DFT results

| Formula | Space group | Theory | Result |
|---|---|---|---|
| Ba1 O7 Te2 | C2/c, #15 | r2SCAN | conventional cell volume (Z = 4) 529.6 Å³ |
| Cd1 Cs2 O4 Ti1 | I-4, #82 | MACE-MPA-0 (machine-learned potential) | cell volume (16 atoms) 342.0 Å³ |
| N5 Sc1 Ti4 | Immm, #71 | r2SCAN | unit-cell volume 196.0 Å³; number of atoms in the cell 20 |
| Ga2 In1 Li2 | R-3m, #166 | PBE | volume of the conventional unit cell (hexagonal axes, Z = 3) 282.6 Å³ |
| Bi2 Cl1 S4 Y1 | C2/m, #12 | r2SCAN | unit cell volume (16 atoms) 397.0 Å³ |
| TiVMnN | I4mm | r2SCAN | unit cell volume 92.96 Å³; number of atoms in the cell 8; volume per atom 11.62 Å³ |
| Ca2 Mg1 N1 Sb1 | P4/mmm, #123 | LDA | unit-cell volume (5 atoms) 97.68 Å³; volume per atom 19.54 Å³ |
| H2 O2 Pd1 | C2, #5 | r2SCAN | unit cell volume 180.2 Å³; number of formula units Z 4 |
| γ-TiH | P42/mmc | PW91 | conventional cell volume 40.11 Å³; number of formula units Z 2 |
| yttrium iron garnet (Y3Fe5O12) | - | r2SCAN | volume of the unit cell (Z = 8) 1914 Å³ |
| C8 Si2 Ti9 | P-3m1, #164 | r2SCAN | conventional cell volume 211.1 Å³; number of formula units Z 1; volume per atom 11.11 Å³ |
| O6 Ta2 V1 | P42/mnm, #136 | r2SCAN | unit cell volume (18 atoms) 207.4 Å³ |
| ErNi6Sn6 | P6/mmm | PBE | conventional cell volume (Z = 1) 220.2 Å³ |
| BiMg2O4 | Fd-3m | r2SCAN | cell volume 688.2 Å³; number of formula units Z 8; volume per atom 12.29 Å³ |
| Sc2AlBN4 | Cm | PET-MAD-S 1.6 (machine-learned potential) | cell volume (16 atoms) 179.6 Å³ |
| Ni3Pb4 | C2/m | MACE-MPA-0 (machine-learned potential) | cell volume V (Z = 2) 290.8 Å³; volume per atom 20.77 Å³ |